1. GaSiO₃ (P3̄1m): r2SCAN meta-GGA G 80 GPa, Young's modulus (Y) 205 GPa